Calculated properties

[r²SCAN] orthorhombic Fe14 Ge1 Mo1 (Cmmm): energy above hull = 59 meV/atom, cohesive energy = 4.65 eV/atom, states at Fermi level = 0.62 per eV per atom, unenhanced Sommerfeld coefficient = 23.2 mJ/(mol K²), density = 8.18 g/cm³
[harmonic phonons in HSE06 (as a correction to r2SCAN's)] Ta2NbB3O12 (I41/amd): ratio of the lowest phonon gap's upper edge to its lower (1 if there is no gap) by HSE06 = 1.03, zero-point energy by HSE06 = 103.1 meV per atom, vibrational entropy at 298 K by HSE06 = 203 J/(mol K), harmonic heat capacity at 298 K by HSE06 = 263 J/(mol K)
[r²SCAN] cubic Ag1 In1 La1 Sr1 (F-43m): energy above hull = 54 meV/atom, cohesive energy = 3.17 eV/atom, states at Fermi level = 0.82 per eV per atom, unenhanced Sommerfeld coefficient = 7.76 mJ/(mol K²), density = 6.13 g/cm³
[r²SCAN] monoclinic Au5 Ba16 Rh3 (Cm): energy above hull = 7 meV/atom, cohesive energy = 3.20 eV/atom, states at Fermi level = 0.63 per eV per atom, unenhanced Sommerfeld coefficient = 35.5 mJ/(mol K²), density = 5.15 g/cm³, formation energy with spin-orbit coupling = -0.447 eV/atom
[r²SCAN] Ni2PdGa3 (P4/mmm): energy above hull = 71 meV/atom, cohesive energy = 4.07 eV/atom, states at Fermi level = 0.39 per eV per atom, unenhanced Sommerfeld coefficient = 5.46 mJ/(mol K²), density = 9.38 g/cm³
[r2SCAN+U+rVV10] CuPt2F12 (P-1): energy above hull = 6 meV/atom, states at Fermi level = 0.49 per eV per atom, unenhanced Sommerfeld coefficient = 17.2 mJ/(mol K²), density = 6.18 g/cm³, formation energy with spin-orbit coupling = -1.494 eV/atom
[r²SCAN] V4SiC3 (P63/mmc): energy above hull = 66 meV/atom, cohesive energy = 6.34 eV/atom, states at Fermi level = 0.71 per eV per atom, unenhanced Sommerfeld coefficient = 13.44 mJ/(mol K²), density = 5.52 g/cm³
[r²SCAN] orthorhombic Al4 Ca2 Ir1 Pd1 (Amm2): energy above hull = 28 meV/atom, cohesive energy = 4.45 eV/atom, states at Fermi level = 0.43 per eV per atom, unenhanced Sommerfeld coefficient = 8.16 mJ/(mol K²), density = 5.04 g/cm³, formation energy with spin-orbit coupling = -0.728 eV/atom